DFT results

Sc3Co2Si3 in Cmcm by r²SCAN → mean linear thermal expansion at 300 K 8.7 ppm/K, mean linear thermal expansion from 300 to 1000 K 9.4 ppm/K, fully quasi harmonic thermal expansion at 300 K 9.0 ppm/K, electrons part of thermal expansion -0.1 ppm/K, mean Gruneisen parameter at 300 K 1.35, thermal pressure at 300 K 3.2 MPa/K
MgMnGe in P4/nmm by r²SCAN → mean linear thermal expansion at 300 K 16.4 ppm/K, mean linear thermal expansion from 300 to 1000 K 17.1 ppm/K, fully quasi harmonic thermal expansion at 300 K 17.7 ppm/K, electrons part of thermal expansion -0.1 ppm/K, mean Gruneisen parameter at 300 K 1.45, thermal pressure at 300 K 3.2 MPa/K